According to MACE-MPA-0 (machine-learned potential), Ga₂B₂P₃Sb (No. 156) has a conventional cell volume of 144.1 Å³, a number of formula units Z of 1 and a volume per atom of 18.02 Å³.